Q: What does optPBE-vdW give for a (101) slab of Ni4Zn (No. 87) (8.9 Å slab)?
A: The net magnetization is 0.32 μ_B/atom.

Q: What does r²SCAN give for cubic SrHfO3 (Pm-3m)?
A: The net magnetization is 0.00 μ_B/atom.